Calculated properties

formula, space group, functional, result
RbSn2Br5, I4/mcm, r2SCAN, unit cell volume 1083 Å³; number of formula units Z 4
NbMoRuCo, Pmmm, PET-OMat-S (machine-learned potential), volume of the conventional unit cell 58.13 Å³; number of formula units Z 1
Al3MgB8, "Pmmm, No. 47", r2SCAN, unit cell volume 103.1 Å³; number of atoms in the cell 12
VLaO4, "I4_1/a, No. 88", PBEsol, volume of the unit cell 316.4 Å³; number of formula units Z 4; volume per atom 13.18 Å³
Cs2AuMnBr6, I4/mmm, HSE06, unit-cell volume (Z = 2) 716.7 Å³
zinc-blende SiC, -, PBE, cell volume (8 atoms) 84.53 Å³
Ag3Ga, Pm-3m, PET-OMAD-S (machine-learned potential), unit cell volume 65.35 Å³; number of atoms in the cell 4
Ru3AlSc2, "P-3m1, No. 164", PBE, unit cell volume (Z = 1) 93.27 Å³
Zn2LaSrSi2, "P-3m1, No. 164", r2SCAN, cell volume 139.1 Å³; number of atoms in the cell 6
AgCuC8N6, "Cm, No. 8", SevenNet-0+D3(BJ) (machine-learned potential), unit cell volume 455.0 Å³; number of atoms in the cell 32
W3V2C2N3, "Pm, No. 6", LDA, conventional cell volume 93.93 Å³; number of formula units Z 1
Y8Ge3Se4S, "R-3m, No. 166", r2SCAN, "unit cell volume (hexagonal axes, 48 atoms) 1173 Å³; volume per atom 24.44 Å³"
CsRbPdBr5F, Imm2, r2SCAN, volume of the conventional unit cell (Z = 2) 575.8 Å³
HgCd2MgSe4, "Cm, No. 8", r2SCAN, cell volume V 454.7 Å³; number of formula units Z 2; volume per atom 28.42 Å³
Ir3RuHf2Y2, "I4mm, No. 107", MACE-MPA-0 (machine-learned potential), volume of the conventional unit cell (16 atoms) 300.9 Å³
Cr2NbC2, "R-3m, No. 166", r2SCAN, volume of the unit cell (hexagonal axes) 157.4 Å³; number of atoms in the cell 15
wurtzite AlP, P63mc, PET-MAD-S 1.6+D3(BJ) (machine-learned potential), unit cell volume 81.26 Å³; number of atoms in the cell 4; volume per atom 20.31 Å³
D019 Co3Nb, -, PET-OMat-S (machine-learned potential), unit-cell volume 96.61 Å³; number of formula units Z 2; volume per atom 12.08 Å³
PtIr, "I4_1/amd, No. 141", r2SCAN, volume of the unit cell (Z = 4) 117.7 Å³
Al4PAs2Sb, P-42m, SCAN+rVV10, unit cell volume 188.8 Å³; number of atoms in the cell 8; volume per atom 23.60 Å³
BiRuTcO6, P312, r2SCAN, unit cell volume 115.6 Å³; number of formula units Z 1
KNO2, P21/c, r2SCAN, unit-cell volume 281.3 Å³; number of formula units Z 4; volume per atom 17.58 Å³
MoSe, "P2_1/m, No. 11", r²SCAN+rVV10, cell volume V (80 atoms) 1544 Å³; volume per atom 19.30 Å³
InAs, "Pa-3, No. 205", r2SCAN, cell volume V 417.7 Å³; number of atoms in the cell 16
Ba2PbSnO6, P4/mmm, PBE, cell volume (10 atoms) 156.2 Å³; volume per atom 15.62 Å³
C10H14O4Pt, P-1, rVV10, unit cell volume (Z = 1) 265.6 Å³; volume per atom 9.159 Å³
YAg2Ga2, I4/mmm, revTPSS, cell volume (Z = 2) 191.0 Å³; volume per atom 19.10 Å³
W2Se3Te, "P3m1, No. 156", PBE+D3(BJ), cell volume V (12 atoms) 250.7 Å³; volume per atom 20.89 Å³
Mg5STe4, "R3m, No. 160", r2SCAN, volume of the unit cell (hexagonal axes) 939.0 Å³; number of formula units Z 3; volume per atom 31.30 Å³
PdCoSrO6, "P-31c, No. 163", BEEF-vdW, unit-cell volume (Z = 2) 245.8 Å³
PdRuTi4, "P4/mmm, No. 123", MACE-MPA-0 (machine-learned potential), unit cell volume (Z = 1) 93.89 Å³
Ni2LaPN, "Cmcm, No. 63", LDA, conventional cell volume 262.0 Å³; number of atoms in the cell 20